[r²SCAN] Pd3Te4 (space group C2/m): magnetic moment = 0.00 μB/formula unit
[r²SCAN] Ni2O4Tl3 (space group Fddd) (remark: another spin order may be lower): magnetic moment = 0.85 μB/formula unit
[r²SCAN] CoIr2Sc (space group C2/m) (remark: another spin order may be lower): magnetic moment = 2.44 μB/formula unit
[HSE06] Al5La3O12 garnet: magnetic moment = 0.00 μB/formula unit